Crystal & Space group & System & Functional & Result \\
\hline
PuHCl3 & P-1, #2 & - & r2SCAN+rVV10 & m*h (4° off [1−10]) 23 m_e \\
Mn2Na2Br7 & C2/m, #12 & - & r2SCAN+U+rVV10 & μ_Mn 4.24 Bohr magnetons \\
CoMgF4 & I-42m, #121 & - & r2SCAN+U & unsigned quadrupole coupling constant (QCC) of Co 67.1 MHz; position of the highest-frequency peak in the cobalt NQR spectrum 14.2 MHz \\
C11H21N3 & Cc, #9 & - & r2SCAN+rVV10 & convex hull distance ΔE_hull 101 meV/atom; cohesive energy 4.37 eV/atom; calculated density 1.19 g/cm^3 \\
ZnTi3C & Cmcm, #63 & - & r²SCAN & heat of formation -0.57 eV/atom \\
ordered MgSe0.5S0.5 & P3m1, #156 & F-on-S substitution, defect formation energy minimized over growth conditions & r2SCAN with HSE06 band edges & formation energy at the VBM for charge state +1 -1.15 eV; formation energy at the VBM for charge state 0 1.87 eV; formation energy at the VBM for charge state -1 5.27 eV \\
FeAu4 & I4/m & - & r²SCAN & volume 16.7 Å³/atom \\
half-Heusler SnRhTa & - & - & r²SCAN & largest phonon frequency in the Brillouin zone 260 cm^-1; frequency of the highest longitudinal optical (LO) mode at the Γ point 260 cm^-1; phonon band centre 162 cm^-1; ΘD from the first moment of the phonon DOS 311 K; widest gap in the phonon density of states 0 cm^-1; energy of zero-point lattice vibrations 30.1 meV/atom \\